[r2SCAN+U] K3CdMn2F9 (potassium cadmium manganese fluoride) [P-3m1, #164]: average QTAIM charge of K = 0.91 e, average QTAIM charge of Cd = 1.48 e, average QTAIM charge of Mn = 1.64 e, average QTAIM charge of F = -0.83 e
[r2SCAN+rVV10] Rb2Pd3Se4 (rubidium palladium selenide) [Fddd, #70]: average QTAIM charge of Rb = 0.81 e, average QTAIM charge of Pd = 0.09 e, average QTAIM charge of Se = -0.47 e
[r2SCAN meta-GGA] Mg-In-Ga compound Mg3InGa7 [Cmcm, #63]: average QTAIM charge of Mg = 1.50 e, average QTAIM charge of In = -0.59 e, average QTAIM charge of Ga = -0.56 e
[r2SCAN meta-GGA] Zr3O [R-3c]: average QTAIM charge of Zr = 0.50 e, average QTAIM charge of O = -1.50 e